First-principles data

W2CoAl3 [R-3m, no. 166] / DFT (PBEsol) / unit cell volume (hexagonal axes) 243.1 Å³ / number of formula units Z 3